Calculated properties

FeCuSb(101) surface [#129] (Cu termination above Fe) was studied in r²SCAN, where its surface energy σ equals 1.19 J m⁻².

Within r²SCAN, Pd₂Pt₂In(201̄) surface [#15] is found to have a surface energy σ of 1.33 J m⁻².

Within r²SCAN, LaMoO₄(123) surface [#88] is found to have a surface energy σ of 0.95 J m⁻².

Within r2SCAN+rVV10, Li₂Ca₄SbAsO₂(201) surface [#123] is found to have a surface energy σ of 1.06 J m⁻².

C₈H₁₈Cu₃N₁₂O₆S₂(11̄0) surface [#2] (H (out of HN) termination above half a plane of H, N (out of HN) and H) was studied in r2SCAN+rVV10, where its surface energy σ equals 0.13 J m⁻².

The (130) surface of Tb2Rh3Ga5 [Ibam] was studied in r²SCAN, where its surface energy σ equals 1.56 J m⁻².

The (110) surface of Nb3Ag2 [I4/mmm] (7.1 Å film) was studied in r²SCAN, where its surface energy σ equals 1.80 J m⁻².

Within r²SCAN, TbY₂Ni₆B₆C₃(112) surface [#139] (NM calculation) is found to have a surface energy σ of 1.84 J m⁻².

BaAs₂O₆(110) surface [#15] (O termination above Ba) was studied in r²SCAN, where its surface energy σ equals 0.51 J m⁻².

Within HSE06, MgCdS₂(112̄0) surface [#160] (4.1 Å slab) is found to have a surface energy σ of 0.42 J m⁻².

PbB₂Se₄(100) surface [#97] (11.1 Å slab) was studied in LDA (remark: doubtful: it includes the strain energy of another functional's geometry), where its surface energy σ equals 0.33 J m⁻².

Within r²SCAN, Y₂ZnS₄(121) surface [#62] (S termination above 2 S) is found to have a surface energy σ of 0.71 J m⁻².

Within r²SCAN, Pt₅HgZn₄(010) surface [#63] is found to have a surface energy σ of 1.00 J m⁻².

KSbS₂(112̄) surface [#15] was studied in r2SCAN+rVV10, where its surface energy σ equals 0.33 J m⁻².

The (111) surface of Co5CdIn10 [Pm] was studied in r²SCAN, where its surface energy σ equals 0.80 J m⁻².

Within r2SCAN+rVV10, TlSn₂Br₅(213) surface [#140] is found to have a surface energy σ of 0.25 J m⁻².

SrCaN(100) surface [#12] was studied in r2SCAN+rVV10, where its surface energy σ equals 0.50 J m⁻².

CsI₂F(102) surface [#123] was studied in r2SCAN+rVV10, where its surface energy σ equals 0.24 J m⁻².

Within r²SCAN, LaRhAs(112) surface [#109] is found to have a surface energy σ of 0.99 J m⁻².

Within r²SCAN, GdYH₂O₂(201) surface [#115] is found to have a surface energy σ of 1.02 J m⁻².

Pt₂NiGe(111) surface [#69] (NM calculation) was studied in r²SCAN, where its surface energy σ equals 1.47 J m⁻².

Within r²SCAN, CoPdSb₂(101̄1) surface [#164] (half a plane of Co termination above Sb) is found to have a surface energy σ of 1.00 J m⁻².

NiPtSb₄(100) surface [#10] (half a plane of Pt termination above Sb) was studied in r²SCAN, where its surface energy σ equals 0.85 J m⁻².

AlIrO₄(010) surface [#65] (O termination above AlIrO₂) was studied in r²SCAN, where its surface energy σ equals 0.92 J m⁻².